DFT results

1. ZnV2O6 (Pbcn): DFT-r2SCAN zinc 3d occupation number per atom 9.9, occupied Zn 3d band center relative to the valence band maximum -4.30 eV, vanadium 3d occupation number per atom 2.9, occupied V 3d band center relative to the valence band maximum -3.36 eV, oxygen 2p occupation number per atom 4.8, occupied O 2p band center relative to the valence band maximum -2.59 eV
2. MgNiAl4O8 (R3m): r2SCAN+U average electron effective mass 0.41 mₑ